Calculations on SrCu2F8 (I422) with r²SCAN yield an energy separation ΔE to the next valence band of 0.04 eV.